Simulation summary

| Crystal | Space group | Theory | Remark | Result |
|---|---|---|---|---|
| HgAl₅ | P2/m | MACE-MPA-0 (machine-learned potential) | - | cell volume V 106.9 Å³; number of atoms in the cell 6 |
| PbSi₂C₃ | P3m1 | PET-OMAD-S+D3(BJ) (machine-learned potential) | - | cell volume V 74.80 Å³; number of formula units Z 1 |
| silver(II) oxide | C2/m | r²SCAN | - | cell volume V (Z = 4) 106.6 Å³ |
| AuAg₅ | P4/mmm | EAM (force field) | - | cell volume V 101.9 Å³; number of formula units Z 1 |
| MoCo | P4/mmm | r²SCAN | - | cell volume V (Z = 1) 25.34 Å³ |
| AuNi₂InSn₄ | P3̄m1 | GGA-PBEsol | - | cell volume V 162.7 Å³; number of formula units Z 1 |
| Cd4Hg2S4TeSe | P1 | PET-MAD-S 1.6 (machine-learned potential) | - | cell volume V 331.7 Å³; number of atoms in the cell 12 |
| LuNpS₂ | R3̄m | r²SCAN | - | cell volume V (hexagonal axes) 252.2 Å³; number of atoms in the cell 12 |
| MgAg4As2 | R-3m | GGA-PBEsol | - | cell volume V (hexagonal axes) 371.8 Å³; number of atoms in the cell 21 |
| Ba₂CuF₆ | Cmce | r2SCAN+rVV10 | - | cell volume V 528.5 Å³; number of atoms in the cell 36; volume per atom 14.68 Å³ |
| RbSc6N3S4 | P-3m1 | r²SCAN | - | cell volume V 225.5 Å³; number of atoms in the cell 14; volume per atom 16.11 Å³ |
| Sr₂Pt₃ZnGe₄ | P4̄m2 | HSE12 | - | cell volume V (Z = 1) 196.7 Å³ |
| Cu₅RuO₄ | C2/m | r²SCAN | - | cell volume V (160 atoms) 1856 Å³ |
| Ta₁₃Ir₁₂Cu₂ | I4/mmm | r²SCAN | - | cell volume V 842.4 Å³; number of atoms in the cell 54; volume per atom 15.60 Å³ |
| MnFeCrO4 | P4122 | r2SCAN+U | - | cell volume V 306.6 Å³; number of formula units Z 4 |
| monoclinic sodium hydroxide | - | SevenNet-0 (machine-learned potential) | doubtful | cell volume V 67.62 Å³; number of atoms in the cell 6; volume per atom 11.27 Å³ |
| NaHfS₂ | R3̄m | r²SCAN | - | cell volume V (hexagonal axes, 12 atoms) 232.3 Å³ |
| Y₄Ag₂GaAl | R3̄m | r²SCAN | - | cell volume V (hexagonal axes) 570.2 Å³; number of atoms in the cell 24; volume per atom 23.76 Å³ |
| Al6C3N2 | R-3m | r²SCAN | - | cell volume V (hexagonal axes, 33 atoms) 357.1 Å³; volume per atom 10.82 Å³ |
| antiperovskite MgCCo₃ | - | MACE-MPA-0 (machine-learned potential) | - | cell volume V (Z = 1) 53.62 Å³; volume per atom 10.72 Å³ |
| MgCdZr6 | Cmmm | OFR2 | - | cell volume V (16 atoms) 348.6 Å³ |
| CaAl₄As₄S | P3m1 | r²SCAN | - | cell volume V (10 atoms) 231.0 Å³; volume per atom 23.10 Å³ |
| SnSi₂CGe₂ | Cm | GGA-PBEsol | - | cell volume V 457.3 Å³; number of atoms in the cell 24 |
| Sb₃S₄ | P6₃/m | HSE | - | cell volume V (Z = 2) 347.3 Å³ |
| WNb | Imma | GGA-PBE | - | cell volume V 135.9 Å³; number of atoms in the cell 8 |
| LiAgAl₂TeSe₃ | Cm | GGA-PBEsol | - | cell volume V 394.4 Å³; number of formula units Z 2; volume per atom 24.65 Å³ |
| W₃ZrS₆Te₂ | Imm2 | r2SCAN+D3(BJ) | - | cell volume V (Z = 2) 502.3 Å³; volume per atom 20.93 Å³ |
| LiTiW₃Si₈N₁₆ | R3m | r²SCAN | - | cell volume V (hexagonal axes, 87 atoms) 936.1 Å³; volume per atom 10.76 Å³ |
| InCu2Sn4 | R-3m | SevenNet-0 (machine-learned potential) | - | cell volume V (hexagonal axes, Z = 3) 500.5 Å³; volume per atom 23.83 Å³ |
| KCaI2Br | Cmcm | mBEEF | - | cell volume V (20 atoms) 786.9 Å³ |
| zinc tin nitride | R3m | rev-vdW-DF2 | - | cell volume V (hexagonal axes) 169.9 Å³; number of formula units Z 3; volume per atom 14.16 Å³ |
| RuPt₃ | Pm3̄m | PET-OMAD-S (machine-learned potential) | - | cell volume V (Z = 1) 58.23 Å³ |